First-principles data

crystal, space group, case, functional, remark, result
brannerite-type cadmium metavanadate, C2/m, oxygen self-interstitial (O_i), r2SCAN with HSE06 band edges, -, photoluminescence linewidth at 300 K for recombination of a conduction-band electron with the defect in charge state +1 0.70 eV
In2SbTe2, R-3m, -, r2SCAN+rVV10, -, net magnetization 0.00 Bohr magnetons per atom
orthorhombic palladium diselenide, -, "hafnium substitutional on palladium (Hf_Pd), on 1 of 8 sublattice sites", r2SCAN meta-GGA, doubtful, ΔE_sub -1.62 eV
K6Na3GaSb4, P63/mmc, -, HSE06 hybrid DFT, -, computed band gap Eg 1.38 eV
KMgVO4 (potassium magnesium vanadate), R-3, -, r2SCAN meta-GGA, -, K-site Vzz -2.63 ×10²¹ V/m²; potassium electric field gradient (EFG) asymmetry parameter 0.00; K quadrupolar coupling constant CQ (absolute value) 3.83 MHz; highest-frequency K NQR line 1.92 MHz; Mg-site Vzz 0.016 ×10²¹ V/m²; magnesium electric field gradient (EFG) asymmetry parameter 0.00
calcium europium copper antimonide CaEuCu2Sb2, P-3m1, -, r2SCAN meta-GGA, -, saturation magnetic polarisation Js 0.57 T; spin polarization P at the Fermi energy 89 %
sodium lithium calcium phosphide Na2Li2CaP2, R-3m, -, WC, doubtful, orientationally averaged effective hole mass (harmonic average) 0.379 m0
rubidium thallium vanadium bromide RbTl2VBr8, P2/m, -, r2SCAN+rVV10, -, absolute local spin moment on Tl including SOC 0.16 μ_B; absolute local spin moment on V including SOC 1.49 μ_B
intermetallic Ti6PtBi2, P-62m, -, r2SCAN meta-GGA, -, resistivity–mean free path product along the worst axis 68.8 ×10⁻¹⁶ Ω m²
strontium tin oxide Sr2Sn3O8, C2/m, -, r2SCAN meta-GGA, -, formation energy relative to the convex hull 20 meV/atom; atomization energy per atom 5.10 eV atom⁻¹; ρ 5.64 g cm⁻³; formation energy with SOC -2.316 eV atom⁻¹
cesium lithium titanium antimonide Cs2LiTiSb2, Ibam, -, r2SCAN+rVV10, -, net magnetization 0.00 Bohr magnetons per atom
intermetallic Ag3In, Pmm2, -, r2SCAN meta-GGA, -, average Bader volume per Ag atom 18.4 Å3; average Bader volume per In atom 18.6 Å3
Pd3CuAu12, P4/mmm, -, r2SCAN meta-GGA, -, computed energy gap including spin-orbit interaction 0.00 eV
sodium bismuth scandium oxide Na3Bi2ScO6, C2/m, -, r2SCAN meta-GGA, -, formation energy relative to the convex hull 89 meV/atom; atomization energy per atom 4.34 eV atom⁻¹; ρ 6.25 g cm⁻³; formation energy with SOC -1.856 eV atom⁻¹
C13H17NO3, P-1, -, r2SCAN + SOC, -, SOC-induced valence-band spin splitting 0.00 meV; valence-band linear Rashba/Dresselhaus spin-splitting coefficient 0.00 eV Å; spin splitting ΔCB 0.00 meV; spin-splitting coefficient α for conduction electrons 0.00 eV Å
intermetallic SrHg3, P63/mmc, -, r2SCAN meta-GGA, -, "real relative permittivity (n² − k²) at 633 nm -6.1; optical dielectric constant (imaginary part, 633 nm) 9.8"
MgInAlS4, P4122, -, HSE06 hybrid DFT, -, computed direct band gap 2.75 eV
Eu3BN3, P4/mmm, -, HSE06 hybrid DFT, -, computed Eg (one spin channel) 2.38 eV
lanthanum iridium silicide LaIrSi, P21/c, Ir-193 Mossbauer data, r2SCAN meta-GGA, -, isomer shift at Ir nuclei with respect to a metallic Ir absorber 1.23 mm/s
holmium indium selenide HoInSe2, R-3m, -, r2SCAN+rVV10, -, density of states effective mass for electrons 3.0 m0; Nc at 300 K 1.3e+20 per cm³; energy distance from the lowest conduction band to the next 0.00 eV; effective mass (holes) 0.23 m0; valence-band density-of-states effective mass 0.26 m0; valence-band effective DOS at 300 K 3.3e+18 per cm³
AlSiTe3, P-31m, mobile holes (h⁺), r2SCAN + SOC, "The undoped crystal's own electrons and holes change the coefficient by 10 μV/K or more up to 10¹⁸ per cm³ at 900 K, and the second set's often at heavier doping and lower temperature too. Those values hang on the gap, and on giving electrons and holes the same relaxation time. r2SCAN usually makes a gap too narrow. HSE06 gives these bands a gap of 1.47 eV", maximum S²σ/τ at 300 K for abs(S) ≥ 100 μV/K 19 ×10¹⁰ W/(m K² s)
strontium copper scandium sulfide SrCuScS3, Cmcm, "strontium on the copper site (Sr_Cu), optimal growth conditions for forming the defect", r2SCAN with HSE06 band edges, -, ΔEf(q = +1) with the Fermi energy at the VBM 3.36 eV; ΔEf(q = 0) with the Fermi energy at the VBM 5.21 eV
chromium protactinium zirconium oxide CrPaZrO6, P-31c, -, r2SCAN+U, -, Curie point 6.0 K; T_MFA 7.5 K; Weiss constant θ 7.5 K; bandwidth of the spin-wave dispersion 2.0 meV; spin wave stiffness parameter Dsw 6.7 meV Å²; micromagnetic exchange stiffness 0.07 pJ/m
intermetallic Ta4RhIr3, Pmmm, -, r2SCAN meta-GGA, -, elastic stiffness constant C11 480 GPa; elastic stiffness constant C12 209 GPa; elastic stiffness constant C13 211 GPa; elastic stiffness constant C22 361 GPa; elastic stiffness constant C23 263 GPa; elastic stiffness constant C33 359 GPa